1. AlSiGeTaO8 in I-4m2: DFT (LDA) volume of the unit cell (Z = 2) 237.3 Å³, volume per atom 9.888 Å³
2. intermetallic Zr2NiAg in Fm-3m: OFR2 unit cell volume 286.3 Å³, number of atoms in the cell 16
3. barium rhodium gold chloride (Ba4RhAuCl2) in P2/m: r2SCAN+rVV10 unit-cell volume 272.2 Å³, number of formula units Z 1
4. beta-MoSi2: AM05 cell volume V 118.2 Å³, number of atoms in the cell 9
5. monoclinic double perovskite Sr2GdTaO6: DFT-r2SCAN unit cell volume (Z = 2) 286.8 Å³
6. SrGaAlO4 in P21: DFT-r2SCAN cell volume 393.7 Å³, number of atoms in the cell 28, volume per atom 14.06 Å³
7. Sb2AlNAs2 in I-4m2: DFT-r2SCAN conventional cell volume (12 atoms) 284.6 Å³
8. potassium bismuth vanadium oxide (KBi2VO6) in Cc: r2SCAN+rVV10 volume of the unit cell 653.6 Å³, number of formula units Z 4
9. intermetallic La3In3Ga in C2/m: DFT-r2SCAN cell volume (28 atoms) 834.1 Å³
10. SrHgPbSe3 in P-6: DFT-PBE unit cell volume (Z = 1) 237.8 Å³
11. intermetallic Ba2Rh2Sn in C2/c: DFT-r2SCAN unit cell volume (Z = 4) 533.6 Å³, volume per atom 26.68 Å³
12. CuAg3Hg2Si2S8 in P1: PET-OMat-S (machine-learned potential) cell volume 353.5 Å³, number of atoms in the cell 16
13. barium aluminum gallium selenide (Ba2AlGa3Se8) in Pm: PET-OMat-S (machine-learned potential) unit-cell volume 425.0 Å³, number of atoms in the cell 14
14. Sb4OS3Br4 in P1: DFT-r2SCAN unit cell volume (12 atoms) 341.3 Å³
15. W2MoS3Se3 in Cm: rev-vdW-DF2 volume of the unit cell 353.4 Å³, number of atoms in the cell 18
16. intermetallic BaSr4Al9 in R-3m: DFT-r2SCAN unit cell volume (hexagonal axes, Z = 3) 1079 Å³, volume per atom 25.70 Å³
17. intermetallic LaAu2ZnAl in F222: MACE-MPA-0 (machine-learned potential) unit cell volume (Z = 4) 427.1 Å³
18. DyHf2Zr in Pmm2: DFT-PBEsol unit cell volume (Z = 1) 92.40 Å³
19. K5Cd2As3 in I4/mmm: DFT-r2SCAN unit cell volume 602.0 Å³, number of formula units Z 2
20. MoGa in R-3m: r2SCAN-L volume of the unit cell (hexagonal axes) 93.27 Å³, number of formula units Z 3
21. Gd3Pd2 in Pbam: DFT-r2SCAN unit cell volume (Z = 2) 245.2 Å³, volume per atom 24.52 Å³
22. silver aluminum sulfide (AgAlS2) in P3m1: PET-OMat-S (machine-learned potential) cell volume 74.83 Å³, number of formula units Z 1
23. intermetallic TiTaCo in I4mm: DFT-PBEsol volume of the conventional unit cell 86.82 Å³, number of atoms in the cell 6
24. intermetallic YRh2Al2 in I4/mmm: mBEEF unit-cell volume (10 atoms) 176.1 Å³, volume per atom 17.61 Å³
25. LiCoC4O4 in P-43m: DFT-HSE06 unit cell volume (10 atoms) 173.4 Å³
26. BaPt2Cu3 in P6/mmm: PET-OMat-S (machine-learned potential) unit cell volume (6 atoms) 110.4 Å³, volume per atom 18.40 Å³
27. CoPd5 in Cmmm: MEAM (force field) unit cell volume 167.5 Å³, number of atoms in the cell 12
28. strontium silver lead sulfide (SrAg2PbS4) in I-42m: DFT-PBEsol unit cell volume (16 atoms) 363.4 Å³
29. inverse spinel Zn2SnO4 in Imma: DFT-HSE06 conventional cell volume (28 atoms) 325.6 Å³
30. Sc8P3I3 in C2/m: DFT-r2SCAN cell volume V 665.2 Å³, number of atoms in the cell 28, volume per atom 23.76 Å³
31. intermetallic Ti3In in Pm-3n: DFT-r2SCAN cell volume V (8 atoms) 144.6 Å³
32. strontium zirconium titanium oxide (Sr2ZrTiO6) in Pmm2: rigid-ion Morse (force field) (remark: doubtful) conventional cell volume 132.1 Å³, number of atoms in the cell 10, volume per atom 13.21 Å³